formula  symmetry  system  theory  remark  result
RbUO3  Pm-3m  (100) surface, on: cation  r2SCAN+U  with the H2O split  adsorption energy of H2O on a metal or metalloid ion -1.78 eV; adsorption energy of CO on a metal or metalloid ion less that of H2O 1.33 eV
PbTiO4  I4_1md, tetragonal  (100) facet  DFT (r2SCAN)  with the H2O split  adsorption energy of H2O on a metal or metalloid ion -1.39 eV; adsorption energy of H2O on a metal or metalloid ion less that of NH3 0.03 eV
Ca3V2O7  Cmc2_1, orthorhombic  (010) facet  r2SCAN+U  with the H2O split  adsorption energy of H2O on a metal or metalloid ion -1.59 eV; adsorption energy of H2O on a metal or metalloid ion less that of NH3 -0.85 eV
Y2VO5  C2/c, monoclinic  (110) facet  r2SCAN+U  with the H2O split  adsorption energy of H2O on a metal or metalloid ion -1.31 eV; adsorption energy of H2O on a metal or metalloid ion less that of NH3 -0.14 eV
KCrV2O7  P2/c, monoclinic  (100) facet  r2SCAN+U  -  adsorption energy of H2O on a metal or metalloid ion -0.71 eV; adsorption energy of NH3 on a metal or metalloid ion -0.52 eV; adsorption energy of H2O on a metal or metalloid ion less that of NH3 -0.19 eV